Formula	Space group	Case	Theory	Remark	Result
cubic WFe$_2$Zn	Fm$\bar{3}$m	-	DFT-r2SCAN	-	Fermi-level density of states 0.28 per eV per atom
monoclinic NiScRhO$_5$	Cc	-	r²SCAN+U	-	average volume per atom 10.9 Å3/atom
cubic BaMgNiH$_4$	P2$_1$3	-	DFT-r2SCAN	-	incompressibility 50 GPa
orthorhombic NbGaGe	Cmcm	-	r²SCAN+rVV10	-	incompressibility 150 GPa
orthorhombic Pa$_2$O$_2$Cl$_5$	Cmmm	-	r²SCAN+rVV10	-	magnetization M 0.00 μB/atom
rhombohedral HfInBi$_2$	R$\bar{3}$m	-	r²SCAN+rVV10	-	ρλ product along the least favorable axis 251 ×10⁻¹⁶ Ω m²
rhombohedral Ag$_7$Hf$_6$F$_{31}$	R$\bar{3}$	-	DFT-r2SCAN	-	ΔE$_{hull}$ 0.0 meV/atom; cohesive energy 5.12 eV per atom; ρ 7.38 g/cm^3; SOC-corrected formation energy -3.174 eV per atom
tetragonal Fe$_4$Ni$_4$Rh$_5$	I4/m	-	DFT-r2SCAN	-	EFG V$_{zz}$ (Fe) -2.29 ×10²¹ V/m²; η of the EFG at Fe 0.48; EFG V$_{zz}$ (Ni) -1.45 ×10²¹ V/m²; η of the EFG at Ni 0.70; Ni quadrupolar coupling constant C$_Q$ (absolute value) 5.68 MHz; highest NQR transition frequency for Ni 3.07 MHz
monoclinic Pb$_3$(SeO$_3$)$_2$Cl$_2$	C2/c	-	DFT-r2SCAN	-	average volume per atom 19.0 Å3/atom
Ru4Al3B2	P4/mmm	holes	r²SCAN with spin–orbit coupling	The undoped crystal's own electrons and holes change the coefficient by 10 μV/K or more up to 10²¹ per cm³ at 300 K, up to 10²¹ at 600 K and up to 10²¹ at 900 K, and the second set's often at heavier doping and lower temperature too. Those values hang on the overlap, and on giving electrons and holes the same relaxation time. r2SCAN can close a real gap. HSE06 gives these bands no gap	absolute Seebeck coefficient S(T = 600 K) at doping level N = 1e+18 cm⁻³ 3 μV K⁻¹; absolute Seebeck coefficient S(T = 600 K) at doping level N = 1e+19 cm⁻³ 3 μV K⁻¹; absolute Seebeck coefficient S(T = 600 K) at doping level N = 1e+20 cm⁻³ 3 μV K⁻¹; absolute Seebeck coefficient S(T = 600 K) at doping level N = 1e+21 cm⁻³ 3 μV K⁻¹
trigonal RbIrSbO$_6$	P312	-	DFT-r2SCAN	-	effective mass of electrons 2.10 m₀
rhombohedral YTiAs$_2$	R$\bar{3}$m	-	DFT-r2SCAN	-	Fermi-level density of states 0.38 per eV per atom
Ce3OsI3	P21/m	-	r²SCAN+rVV10	-	5p-projected electron count per I site in the occupied bands 5.2; centroid of the occupied I 5p PDOS (E$_{VBM}$ = 0) -4.36 eV
trigonal BaPtTeO$_6$	P312	-	DFT-HSE06	-	calculated band gap E$_g$ 3.91 eV
orthorhombic La$_2$Mg$_4$PtAu	Amm2	-	DFT-r2SCAN	-	ρλ product along the least favorable axis 32.0 ×10⁻¹⁶ Ω m²
monoclinic Sc$_5$Pt	C2/m	-	DFT-r2SCAN	-	average Bader charge of Pt -2.89 e